Computed values

* InCuPdMg in F-43m: r2SCAN magnetic moment 0.00 μB/formula unit
* NiRbF4 in P-62m: r2SCAN+U magnetic moment 0.00 μB/formula unit
* Hg(SeCN)2 in P21/c: r2SCAN+D4 magnetic moment 0.00 μB/formula unit
* PdPt2Ni in P4/mmm: r2SCAN+rVV10 magnetic moment 2.01 μB/formula unit
* RuY3 in Pnma: r2SCAN magnetic moment 0.00 μB/formula unit
* CuZr2Hf3ScTe2 in P3121: r2SCAN+rVV10 magnetic moment 0.00 μB/formula unit
* AlCu2La2 in Immm: r2SCAN magnetic moment 0.00 μB/formula unit
* Ba2TiMnO6 in P4/mmm: LDA (remark: not the ground state) magnetic moment 3.00 μB/formula unit
* Au3Ag13 in Amm2: r2SCAN magnetic moment 0.00 μB/formula unit
* Cd3Co3Fe2O12 in Ia-3d: r2SCAN+U magnetic moment 19.0 μB/formula unit
* Nb2VAlO8 in Cm: LDA (remark: another spin order may be lower) magnetic moment 2.00 μB/formula unit
* CrAu2O6 in Ccce: r2SCAN+U magnetic moment 0.00 μB/formula unit